[r2SCAN+rVV10] γ-MoC [P-6m2], +1.8% shear strain between [0001] and [11-20]: calculated bandgap energy = 0.00 eV; vs experiment: unstrained MoC (NaCl type, Fm-3m): band gap 0 eV (a metal, no gap)
[DFT-r2SCAN] ReFeB [Pnma, No. 62]: calculated bandgap energy = 0.00 eV
[DFT-HSE06] HgGaAlSe4 [I-4, No. 82]: calculated bandgap energy = 2.07 eV
[r2SCAN+rVV10] C11H15CrN2O10 [C2/c, No. 15]: calculated bandgap energy = 2.65 eV
[DFT-r2SCAN] La5Mg4Sn [P4/mmm, No. 123]: calculated bandgap energy = 0.00 eV
[DFT-HSE06] ZnInPO [Pmc2_1, No. 26] (remark: doubtful): calculated bandgap energy = 0.43 eV
[DFT-HSE06] Cs2CeGdS4 [P-3m1, No. 164]: calculated bandgap energy = 2.76 eV
[DFT-HSE06] C10H15ClCuN2O2S [P-1]: calculated bandgap energy = 3.21 eV
[r2SCANh] HoTiTaO6 [P2_1/c, No. 14] (remark: 4f levels left out): calculated bandgap energy = 4.87 eV
[DFT-HSE06] VIr3Ga2 [P4/mmm, No. 123], at p = 5 GPa: calculated bandgap energy = 0.00 eV
[DFT-HSE06] Ti3TeI4Br3 [P3m1, No. 156]: calculated bandgap energy = 1.97 eV
[DFT-HSE06] CsTeF5 (caesium pentafluorotellurate(IV)) [Pnma, No. 62]: calculated bandgap energy = 6.36 eV